First-principles data

We ran r2SCAN meta-GGA on BaPd2Ag2In [Cmmm] and found that its crystal density is 8.51 g/cm^3, its crystal binding energy relative to isolated atoms is 3.50 eV atom⁻¹ and its density of states at the Fermi level is 0.44 per eV per atom. We ran DFT (PBE) on CsICl2 [R-3m] and found that its crystal density is 3.51 g/cm^3, its energy above the lowest-energy combination of other phases is -30 meV per atom and its crystal binding energy relative to isolated atoms is 2.38 eV atom⁻¹. When CsICl2 (R-3m) is measured, the density is 3.86 g/cm³. We ran DFT (PBE) on tetragonal CrRe2O6 [P4_2/mnm, tetragonal] and found that its crystal density is 9.11 g/cm^3, its energy above the lowest-energy combination of other phases is 52 meV per atom, its crystal binding energy relative to isolated atoms is 5.89 eV atom⁻¹ and its density of states at the Fermi level is 0.37 per eV per atom. When trigonal NiAuSn2 [P-3m1, trigonal] is calculated with r2SCAN meta-GGA, the crystal density is 10.48 g/cm^3, the energy above the lowest-energy combination of other phases is -27 meV per atom, the crystal binding energy relative to isolated atoms is 3.85 eV atom⁻¹ and the density of states at the Fermi level is 0.47 per eV per atom. When CdI2 [R3m] is calculated with r2SCAN+rVV10, the crystal density is 5.65 g/cm^3, the energy above the lowest-energy combination of other phases is -80 meV per atom and the crystal binding energy relative to isolated atoms is 2.12 eV atom⁻¹. In experiments on CdI2 (CdI2 type, P-3m1), the cohesive energy is 126 kcal/mol, or 1.821 eV per atom. In experiments on CdI2 (α (C6), P-3m1), the density is 5.67 g/cm³. We ran r2SCAN meta-GGA on monoclinic NiCr2Se4 [C2/m, monoclinic] and found that its crystal density is 5.96 g/cm^3, its energy above the lowest-energy combination of other phases is 3 meV per atom and its crystal binding energy relative to isolated atoms is 3.79 eV atom⁻¹. We ran r2SCAN meta-GGA on monoclinic MnAg7O2 [C2/m, monoclinic] and found that its crystal density is 9.15 g/cm^3, its energy above the lowest-energy combination of other phases is 42 meV per atom, its crystal binding energy relative to isolated atoms is 3.46 eV atom⁻¹ and its density of states at the Fermi level is 0.30 per eV per atom. When monoclinic BaCu2ZrS4 [Pc, monoclinic] is calculated with r2SCAN meta-GGA, the crystal density is 4.77 g/cm^3 and the crystal binding energy relative to isolated atoms is 4.73 eV atom⁻¹. We ran r2SCAN meta-GGA on TmPtBi [F-43m] and found that its crystal density is 13.02 g/cm^3, its energy above the lowest-energy combination of other phases is -184 meV per atom and its density of states at the Fermi level is 0.02 per eV per atom. We ran r2SCAN+rVV10 on rhombohedral ZrVF6 [R-3, rhombohedral] and found that its crystal density is 3.77 g/cm^3, its energy above the lowest-energy combination of other phases is 25 meV per atom and its crystal binding energy relative to isolated atoms is 5.70 eV atom⁻¹. We ran r2SCAN meta-GGA on monoclinic gallia [P2_1, monoclinic] and found that its crystal density is 6.07 g/cm^3 and its crystal binding energy relative to isolated atoms is 4.90 eV atom⁻¹. Experiment gives Ga2O3 (α, R-3c) a density of 6.44 g/cm³ (X-ray density). Experiment gives Ga2O3 (β, monoclinic, C2/m) a cohesive energy of 4.9031 eV per atom (0 K). When rhombohedral K3BiBr6 [R3, rhombohedral] is calculated with r2SCAN+rVV10, the crystal density is 3.55 g/cm^3, the energy above the lowest-energy combination of other phases is 37 meV per atom and the crystal binding energy relative to isolated atoms is 2.94 eV atom⁻¹. When hexagonal HeLiBr [P6_3mc, hexagonal] is calculated with r2SCAN+rVV10, the crystal density is 2.75 g/cm^3, the energy above the lowest-energy combination of other phases is 83 meV per atom and the crystal binding energy relative to isolated atoms is 2.11 eV atom⁻¹. When NaTlSe2 [R-3m] is calculated with r2SCAN meta-GGA, the crystal density is 6.298 g/cm^3, the mean nearest-neighbor separation is 2.901 Å, the a-axis lattice constant is 4.095 Å, the c-axis lattice parameter is 20.98 Å and the mean bond length between the Se site and its 6 nearest neighbours is 2.943 Å. We ran r2SCAN meta-GGA on Li2CuNbSe4 [P-42m] and found that its crystal density is 3.65 g/cm^3, its energy above the lowest-energy combination of other phases is 13 meV per atom and its crystal binding energy relative to isolated atoms is 3.93 eV atom⁻¹. We ran r2SCAN meta-GGA on Mn3Co3Zn [R-3] and found that its crystal density is 8.06 g/cm^3, its crystal binding energy relative to isolated atoms is 3.73 eV atom⁻¹ and its density of states at the Fermi level is 0.84 per eV per atom.